DFT results

* Be11NiSe12 [Fdd2]: HSEsol unit cell volume 2790 Å³, number of atoms in the cell 192
* WRuNi2 [I4/mmm]: LDA unit cell volume 96.82 Å³, number of atoms in the cell 8
* NaTlTc2O8 [I-4]: r²SCAN unit cell volume 384.5 Å³, number of atoms in the cell 24
* MnCa4S5 [P-6m2]: SevenNet-l3i5 (machine-learned potential) unit cell volume (20 atoms) 538.2 Å³
* Ge2Sb2Te5 [P1]: GGA-PBE unit cell volume (Z = 1) 298.0 Å³
* MgB2C2 [I4/mcm]: PET-OMAD-S (machine-learned potential) unit cell volume (Z = 4) 180.2 Å³
* Ca2BrCl7 [P1]: optB88-vdW unit cell volume 264.4 Å³, number of formula units Z 1
* BaAl2PbO6 [R32]: GGA-PBE unit cell volume (hexagonal axes, Z = 3) 350.9 Å³
* Ti3NiAgAl [I4/mmm]: EAM (force field) unit cell volume (24 atoms) 398.0 Å³
* Rb2AgYF6 [Fm-3m]: SCAN+rVV10 unit cell volume (Z = 4) 736.2 Å³, volume per atom 18.41 Å³
* ZnIn2Se4 [R3m]: vdW-DF-cx unit cell volume (hexagonal axes, Z = 3) 551.8 Å³, volume per atom 26.28 Å³
* LaPdPb2Si [I4mm]: rev-vdW-DF2 unit cell volume 254.8 Å³, number of formula units Z 2, volume per atom 25.48 Å³
* Ga2Cu [Fm-3m]: GGA-PBEsol unit cell volume 191.3 Å³, number of formula units Z 4
* Tl15Sr16AuBr32Cl16 [P1]: r2SCAN+rVV10 unit cell volume 2637 Å³, number of atoms in the cell 80
* FrTl2NbSeS3 [Cm]: r²SCAN unit cell volume 543.7 Å³, number of atoms in the cell 16
* Ag2TeSe4 [Pbam]: r2SCAN+rVV10 unit cell volume (Z = 2) 344.1 Å³
* LaRhGe [P63/mmc]: MACE-MPA-0 (machine-learned potential) unit cell volume (Z = 2) 136.3 Å³
* CsK2MnSe4 [I-42m]: r²SCAN unit cell volume 590.1 Å³, number of formula units Z 2
* C1b MnAuSb: GGA-PBE (remark: not the ground state) unit cell volume 268.6 Å³, number of atoms in the cell 12
* LiRhS2 [P-3m1]: LDA unit cell volume (Z = 1) 59.41 Å³, volume per atom 14.85 Å³
* VO2(R): r²SCAN unit cell volume (Z = 2) 58.57 Å³
* LaYNi2O5 [Pm]: PET-MAD-S 1.6 (machine-learned potential) unit cell volume (Z = 2) 221.6 Å³, volume per atom 12.31 Å³
* Zr2RuSi2 [Immm]: r2SCAN+SOC unit cell volume (10 atoms) 167.2 Å³, volume per atom 16.72 Å³
* ZrTi3O8 [Cmmm]: rigid-ion Morse (force field) unit cell volume 265.0 Å³, number of formula units Z 2
* CuAgGaBO4 [I-4]: HSE unit cell volume (Z = 2) 167.8 Å³
* CaZn5 [P6/mmm]: PBEsol+D3(BJ) unit cell volume (6 atoms) 95.79 Å³
* Au3AsS3 [R3c]: PET-MAD-S 1.6 (machine-learned potential) unit cell volume (hexagonal axes) 930.7 Å³, number of formula units Z 6
* RuCoNi2Si8 [P4/mmm]: LDA unit cell volume (12 atoms) 156.9 Å³
* Sc3HfCu2 [P4/mmm]: GGA-PBEsol unit cell volume (6 atoms) 110.3 Å³
* NiAgCu2Al6 [Cm]: GGA-PBEsol unit cell volume (Z = 2) 298.5 Å³, volume per atom 14.92 Å³
* Sn4C3Ge [P3m1]: rev-vdW-DF2 unit cell volume 152.1 Å³, number of atoms in the cell 8
* Ca2Zn12Al5 [R-3m]: r²SCAN unit cell volume (hexagonal axes, 57 atoms) 933.7 Å³